Calculated properties

At the r²SCAN level, AsCrSe (Pca2₁, #29) shows an elastic shear modulus of 60.7 GPa, a Young's modulus of elasticity of 149 GPa, a lateral contraction ratio ν of 0.22, a crystallographic density Dx of 5.96 g cm⁻³, a bulk modulus of 89.6 GPa and an elastic anisotropy (universal index) of 0.13. At the revPBE0 level, Al₂AsInPSb (C2, #5) shows a theoretical band gap Eg of 1.89 eV. At the AM05 level, Ga₃Sr₂ (Cmcm, #63) shows a density of states within about 0.4 eV of the Fermi energy of 0.598 states/eV per atom. According to r²SCAN, Be₃Rb₂Se₄ (Ibam, #72) has a rubidium electric field gradient (Vzz) of -2.95 ×10²¹ V/m², an EFG asymmetry (Rb) of 0.43, an unsigned quadrupole coupling constant (QCC) of Rb of 9.53 MHz, a highest-frequency Rb NQR line of 4.91 MHz, a selenium electric field gradient (Vzz) of -7.35 ×10²¹ V/m² and an EFG asymmetry (Se) of 0.81. According to LDA, delafossite CuO₂Y (R3̄m, #166) has a cell volume per atom of 14.6 Å³ per atom. According to HSE06 + spin-orbit coupling, p-type carriers in Cu₄P₈Si (I4₁/a, #88) has a maximum S²σ/τ at 300 K of 17 ×10¹⁰ W/(m K² s), a maximum S²σ/τ at 600 K of 38 ×10¹⁰ W/(m K² s) and a maximum S²σ/τ at 900 K of 55 ×10¹⁰ W/(m K² s). According to r²SCAN, V4SnTe8 (F-43m) (remark: doubtful) has an E_form of -0.47 eV/atom. At the r²SCAN level, Ba₃Cu₂Ga₃ (C2/m, #12) shows a C_abs/V of a small sphere in water (400–700 nm) of 32 μm²/μm³ and a C_abs/V of a small sphere in water (700–1350 nm) of 6.6 μm²/μm³. At the HSE06 level, AuO₆Tl₃ (P1̄, #2) shows a theoretical Eg (direct) of 0.83 eV, a theoretical energy gap including spin-orbit interaction of 0.51 eV and a theoretical minimum vertical band gap in the presence of SOC of 0.82 eV. At the PBEsol level, N₅Nb₂Ti₂Zr (I4mm, #107) shows an elastic stiffness constant C33 of 564.8 GPa, an elastic stiffness constant C44 of 114.2 GPa, a Poisson's ratio (Voigt–Reuss–Hill average) of 0.272, a polycrystalline longitudinal sound velocity of 8.495 km s⁻¹, a S-wave velocity of the polycrystalline material of 4.756 km s⁻¹ and a Debye temperature from elastic wave velocities of 723.0 K. According to r²SCAN, Mg6ZnAl (P-6m2) has an E_form of -0.01 eV/atom. At the PET-OMat-S (machine-learned potential) level, ordered Hg₀.₅Zn₀.₅S (Cm, #8) shows an E_form of -0.46 eV/atom. Experimentally, Fe3O4 (Fd-3m) has an ordered moment of 3.82 μB (single crystal, for Fe, 298 K, A (tetrahedral) site, 1.2% Ti, room temperature uncertain). At the rev-vdW-DF2 level, magnetite (Fe₃O₄) (Fd3̄m, #227) shows a local spin moment on Fe of 3.36 μ_B. According to r2SCAN+rVV10, ordered Mg₀.₄Cd₀.₆Se (Cmc2₁, #36) has a crystallographic density Dx of 4.73 g cm⁻³, a formation energy ΔEcp relative to the most competing phases of 9 meV per atom and a cohesive energy (E_coh) of 3.13 eV/atom. At the BLYP level, Ba2In7Sn (P-4m2) (-0.5% uniaxial strain along [110]) shows a theoretical band gap Eg of 0.00 eV. According to r²SCAN, the (1 0 1) surface plane of CaCoN (P4₂/mmc, #131) (terminated by a half layer of Co over Ca) has a half the trace of the surface stress tensor (tensile positive) of 1.4 N/m. At the r2SCAN+rVV10 level, Br₃Gd₂N (P1̄, #2) (at 600 K) shows a κ_lat of 0.59 W/(m K), a lattice contribution to thermal conductivity in the isotopically pure limit of 0.59 W/(m K), a κ_lat (grain size 100 nm) of 0.55 W/(m K), a phonon thermal diffusivity of 0.38 mm²/s, an isochoric heat capacity per unit volume of 1.53 MJ/(m³ K) and a heat-capacity-weighted relative anharmonic linewidth (% of phonon frequency) of 7.6. According to HSE06, an Al(Hf)-La(Hf) pair in ordered Hf₀.₅Zr₀.₅O₂ (Pc, #7) (an ordered alloy) (remark: the host may rearrange around Al_Hf–La_Hf(0)) has a binding energy Eb ((Al(Hf)–La(Hf)) (q = 0) from Al(Hf) (q = 0) + La(Hf) (q = 0), energy released on pairing) of 1.59 eV. According to r²SCAN, O₅SiV₂ (P1̄, #2) has an E_form of -2.77 eV/atom. According to r2SCANh, BiMg₁₆P₃₁Sn₁₆ (C2, #5) has a magnetization M of 0.00 Bohr magnetons per atom. According to r²SCAN, Ag₃LiO₂ (Ibam, #72) has a frequency of the highest phonon mode of 533 cm^-1, a zone-center wavenumber νLO of the highest longitudinal mode of 533 cm^-1, an average phonon frequency of 241 cm^-1, a Debye temperature from the mean phonon frequency of 462 K, a largest phonon DOS gap of 47 cm^-1 and a zero-point energy correction of 44.8 meV per atom. According to HSE12s, CuNiRhTa (I4̄m2, #119) has a lowest zone-centre optic mode frequency (negative when imaginary) of 143.9 cm^-1. At the r²SCAN level, a random substitutional alloy of Mg₀.₇₃₃Tb₀.₂₆₇S (Fm3̄m, #225) shows a cell volume per atom of 18.8 Å³ per atom. At the PBEsol level, La3Y3InGa2Ge3 (C2) (+3% biaxial strain in the (001) plane) shows a lowest zone-centre optic mode frequency (negative when imaginary) of 62.90 cm^-1.